Computed values

cubic SrTiO3 (Pm-3m) by HSEsol -> electronic dielectric constant 5.10 [experimental value: electronic permittivity = 6.1 (refractive index squared)]
In2Pd (Fm-3m) by OFR2 -> formation energy -0.46 eV/atom